compound; space group; system; method; remark; result
Ge₃S₂SeTe₃; #146; -; rVV10; -; lowest zone-center optical phonon frequency (negative if imaginary) -58.17 cm^-1
wurtzite BeTe; -; copper interstitial (Cuᵢ); r2SCAN with HSE06 band edges; -; "E_ZPL (hole capture, initial charge 0) 1.99 eV; reorganization energy for hole capture by the q = 0 defect 0.18 eV; mean energy of the phonons coupled to hole capture by a centre of charge 0 51 meV; Huang–Rhys factor (lower bound) for hole capture in the 0 charge state 3.6; ΔE_b (classical, nonradiative hole capture, q = 0) 4.43 eV; luminescence peak if a centre of charge 0 captures a hole radiatively 1.81 eV"
I41/amd TbVO4(110) on Pnma Ca2Si(100); -; -; r2SCAN+rVV10 with HSE06 band edges; 4f levels left out; "valence band offset ΔE_v (positive if lower in the substrate) -4.31 eV; conduction band offset ΔE_c (positive if lower in the substrate) -0.53 eV"
AuPd2Sn; P4/mmm; on the lattice of AuAg2Sn; PBEsol+DMFT; -; "long-time d-shell moment in the paramagnet (maximum over sites) 0.018 μB; largest instantaneous d-shell magnetic moment 0.661 μB; quasiparticle mass enhancement factor m*/m_b 1.024"
RaHfTe₃; #62; -; hybrid DFT (HSE06); -; calculated direct gap E_g^dir 0.85 eV
PbSnSe2; R3m; sheet, 4 layers; rVV10; -; energy of cleavage 1.25 J m-2
FeCo₄Ga₃; #166; -; MACE-MPA-0 (machine-learned potential); -; "elastic constant C44 76.16 GPa; Voigt-Reuss-Hill Poisson ratio ν_VRH 0.302; isotropic aggregate V_P 5.895 km/s; polycrystalline transverse sound velocity 3.142 km/s; Debye temperature from elastic wave velocities 457.6 K"
La₆MoSe₁₂; #148; -; M06-SX; -; calculated min. direct gap 0.925 eV
Nb₃Fe₈Zn; #160; -; r2SCAN + spin-orbit coupling; -; "theoretical maximum energy product 258 kJ/m³; spin contribution to the magnetization 1.14 T"
InGaN₂(100) [wurtzite (11-20)] on a Ba₃Nb₂O₈(0001) substrate; -; -; r2SCAN+rVV10 with HSE06 band edges; -; "valence band offset ΔE_v (positive if lower in the substrate) 2.76 eV; conduction band offset ΔE_c (positive if lower in the substrate) -1.83 eV"
Ca₂MnNbO₆; #11; -; r2SCAN+U; -; "electric field gradient V_zz at Mn -3.20 ×10²¹ V/m²; (V_xx − V_yy)/V_zz at the Mn site 0.42; magnitude of e²qQ/h at the Mn site 25.6 MHz; highest pure quadrupole resonance frequency of manganese 7.42 MHz; electric field gradient V_zz at Nb -8.82 ×10²¹ V/m²; (V_xx − V_yy)/V_zz at the Nb site 0.37"
Y₃MgIr₂PdZn₂; #38; -; DFT (r2SCAN); -; "stiffness matrix element C11 133 GPa; stiffness matrix element C12 94.7 GPa; stiffness matrix element C13 92.9 GPa; stiffness matrix element C22 143 GPa; stiffness matrix element C23 71.8 GPa; stiffness matrix element C33 146 GPa"
Rb₄Ag₂H₃I₄F₅; #1; -; r2SCAN+rVV10; -; B_0 17 GPa
FeZn₆; #225; magnetic ordering: ferromagnetic; AM05; doubtful: it includes the strain energy of another functional's geometry; E_form -0.01 eV atom⁻¹
CoNiZn₆; #139; -; DFT (r2SCAN); -; "Co 3d orbital occupancy per atom 8.0; occupied Co 3d band centre relative to E_F -2.19 eV; Ni 3d orbital occupancy per atom 9.1; occupied Ni 3d band centre relative to E_F -1.73 eV; Zn 3d orbital occupancy per atom 10; occupied Zn 3d band centre relative to E_F -7.82 eV"
NaPb₂InCl₆; #146; -; r2SCAN+rVV10; -; "E_above_hull 70 meV per atom; cohesive energy per atom 3.23 eV atom⁻¹; ρ_calc 4.38 g/cc; formation enthalpy with spin-orbit coupling -1.377 eV atom⁻¹"
BaCuTe₂; #129; -; DFT (r2SCAN); -; calculated VBM–CBM gap 0.00 eV
tetragonal scheelite BiVO₄; #88; (101) slab, 4.7 Å slab; hybrid DFT (HSE06); -; E_vac − E_CBM 2.97 eV
Sr3ZrV2O9; C2; -; r2SCAN+U; -; "stiffness matrix element C11 297 GPa; stiffness matrix element C12 94.5 GPa; stiffness matrix element C13 100 GPa; stiffness matrix element C22 296 GPa; stiffness matrix element C23 102 GPa; stiffness matrix element C33 290 GPa"
Co4Ru3; I4/mmm; -; DFT (r2SCAN); -; "modulus of elasticity in shear 103 GPa; E 265 GPa"
C9H3Cl2NO2S; C2/c; -; r2SCAN+rVV10; -; "average QTAIM charge of C 0.37 e; average QTAIM charge of H 0.15 e; average QTAIM charge of O -1.17 e; average QTAIM charge of N -1.32 e; average QTAIM charge of S 0.31 e; average QTAIM charge of Cl -0.21 e"
Hf₄PtSi₅; #12; -; DFT (r2SCAN); -; magnetic moment 0.00 μ_B/atom
YbAu₃Al₇; #167; -; DFT (r2SCAN); -; ρ_calc 8.05 g/cc
Sr₂PdGe; #38; -; DFT (PBEsol); -; "lowest zone-center optical phonon frequency (negative if imaginary) 57.43 cm^-1; λ_ep 0.438; electronic mean free path ℓ at 300 K 4.077 nm"